Task: estimate the DFT-PBEsol result for Sc2InS [R-3m].
Answer: unit cell volume (hexagonal axes) 242.5 Å³, number of atoms in the cell 12 and volume per atom 20.21 Å³

Task: estimate the PET-MAD-S 1.6 (machine-learned potential) result for monoclinic Zr2TiN3 [C2/m, monoclinic].
Answer: cell volume 271.6 Å³, number of atoms in the cell 24 and volume per atom 11.31 Å³